Calculated properties

Within r2SCAN+U, V3O2F5 in Immm is found to have a K/G of 2.95, a speed of sound (longitudinal) of 5.23 km/s, a transverse sound velocity of 2.52 km/s, a mean sound speed of 2.84 km/s, a Debye temp. of 337 K and a κL,min of 0.91 W/m-K.